{"formula": "Li2SrNpF8", "sg": "C2, no. 5", "case": "237Np Mössbauer effect", "xc": "r²SCAN", "Np isomer shift δ (vs. NpAl2) [mm/s]": -6}
{"formula": "NaNpTe2O8", "sg": "P-1, no. 2", "case": "237Np Mössbauer effect", "xc": "r²SCAN", "Np isomer shift δ (vs. NpAl2) [mm/s]": -75, "Np quadrupole coupling constant [mm/s]": 236.26, "principal component of the electric field gradient at the neptunium site [×10²¹ V/m²]": 121, "EFG asymmetry (Np)": 0.10}
{"formula": "Na2YNpSe4", "sg": "P2/m, no. 10", "case": "237Np Mössbauer effect", "xc": "r2SCAN+rVV10", "Np isomer shift δ (vs. NpAl2) [mm/s]": 23}
{"formula": "NaLiNpS3", "sg": "P21/m, no. 11", "case": "237Np Mössbauer effect", "xc": "r²SCAN", "Np isomer shift δ (vs. NpAl2) [mm/s]": -4}
{"formula": "CaNpRh5P2", "sg": "P4/mmm, no. 123", "case": "237Np Mössbauer effect", "xc": "r²SCAN", "Np isomer shift δ (vs. NpAl2) [mm/s]": -30}
{"formula": "Hg3NpSe2Cl6", "sg": "C2/m, no. 12", "case": "237Np Mössbauer effect", "xc": "r²SCAN", "Np isomer shift δ (vs. NpAl2) [mm/s]": -5}
{"formula": "NpPtGa5", "sg": "P4/mmm, no. 123", "case": "237Np Mössbauer effect", "xc": "r²SCAN", "Np isomer shift δ (vs. NpAl2) [mm/s]": 13}
{"formula": "CaCoNpO6", "sg": "P-31c, no. 163", "case": "237Np Mössbauer effect", "xc": "r²SCAN", "Np isomer shift δ (vs. NpAl2) [mm/s]": -81}